Computed values

ordered Ga0.25In0.75P (Pmn21) by DFT-PBEsol → unit cell volume (16 atoms) 383.1 Å³
Ba2ZrNbO6 (Fm-3m) by DFT-r2SCAN → unit cell volume 572.4 Å³, number of atoms in the cell 40